Computed values

Calculations on Ag3BrI2 (space group Imm2, no. 44) with LDA yield an E_form of -0.41 eV/atom.
Calculations on Cr3Ni12Zn (space group P4/mmm) with r2SCAN yield an E_form of 0.00 eV/atom.
With r²SCAN+U, we obtain for Ba6Mn5V2O3(PO4)(P2O7)5 (space group P1, no. 1) an E_form of -2.79 eV/atom.
Calculations on K3Y2PuO6 (space group C2/m, no. 12) with r2SCAN yield an E_form of -2.91 eV/atom.
Calculations on Ca2Cu4SnAs3 (space group P-4m2, no. 115) with r2SCAN yield an E_form of -0.53 eV/atom.
With r2SCAN, we obtain for BeSnP2 (space group I-42d) an E_form of -0.30 eV/atom.
With r²SCAN+rVV10, we obtain for Cs2NaInI6 (space group Fm-3m, no. 225) an E_form of -1.26 eV/atom.
Calculations on YCu2Al2 (space group I4/mmm) with r2SCAN yield an E_form of -0.46 eV/atom.
With r2SCAN, we obtain for Li2Ca6YMg2Co4MnSi8O32 (space group P1, no. 1) an E_form of -2.83 eV/atom.
Calculations on Ir2Pb3 (space group R-3c, no. 167) with r2SCAN yield an E_form of 0.12 eV/atom.
With r²SCAN+rVV10, we obtain for Tl2AgAsCl6 (space group I4/m) an E_form of -0.98 eV/atom.
With r²SCAN+U, we obtain for Cs2ZnCoO4 (space group Fddd, no. 70) an E_form of -1.36 eV/atom.
With r²SCAN+SOC, we obtain for SrMgHfPt2 (space group I-4m2, no. 119) an E_form of -0.87 eV/atom.
With vdW-DF2, we obtain for CsCl-type CsI (space group Pm-3m) an E_form of -1.67 eV/atom. In the lab, it shows a formation enthalpy of -348 kJ/mol, or -1.8 eV/atom (298 K).
Calculations on Ag4Te5S (space group Pmmn) with r2SCAN yield an E_form of 0.02 eV/atom.
Calculations on KPu(SO4)2 (space group P-1, no. 2) with r²SCAN+U yield an E_form of -2.29 eV/atom.
Calculations on Cd3Hg2S4Se (space group I-4m2, no. 119) with r²SCAN+D3(BJ) (remark: doubtful: it includes the strain energy of another functional's geometry) yield an E_form of -0.60 eV/atom.
Calculations on NaMnBr5 (space group P-1, no. 2) with r²SCAN+U+rVV10 yield an E_form of -0.92 eV/atom.
Calculations on PtBi2Te (space group Pnma, no. 62) with r²SCAN+rVV10 yield an E_form of -0.17 eV/atom.
Calculations on Cs2RbHgH5 (space group I4/mcm, no. 140) with r2SCAN yield an E_form of -0.21 eV/atom.
Calculations on Cs2MnBr6 (space group Fm-3m) with r2SCAN yield an E_form of -1.56 eV/atom.
Calculations on SrPtGa2 (space group Cmcm) with r2SCAN yield an E_form of -0.84 eV/atom.
With optB86b-vdW, we obtain for IrPdSi2 (space group Pmc21, no. 26) an E_form of -0.62 eV/atom.
With r2SCAN, we obtain for Mn2Fe5Pd (space group Imm2, no. 44) (remark: not the ground state; doubtful: it includes the strain energy of another functional's geometry) an E_form of 0.48 eV/atom.
Calculations on Cu3Sn2 (space group C2/m, no. 12) with r2SCAN yield an E_form of 0.17 eV/atom.
Calculations on Sn8Si7C (space group R3m, no. 160) with r2SCAN yield an E_form of 0.32 eV/atom.
With PBEsol, we obtain for Ca2Ga3Zn (space group Cm, no. 8) an E_form of -0.51 eV/atom.
With r2SCAN, we obtain for Fe4CoNiPd2Al8 (space group I4/mmm, no. 139) an E_form of -0.48 eV/atom.
Calculations on Ta2Co5NiAl4 (space group I4/mmm, no. 139) with PBEsol yield an E_form of -0.49 eV/atom.
Calculations on Zr2Bi (space group I4/mmm, no. 139) with r2SCAN yield an E_form of -0.42 eV/atom.
Calculations on DyHoO2Te (space group P21/m) with r2SCAN yield an E_form of -3.31 eV/atom.
With r2SCAN, we obtain for Ba7Sc3N2 (space group I4/mmm, no. 139) an E_form of 0.14 eV/atom.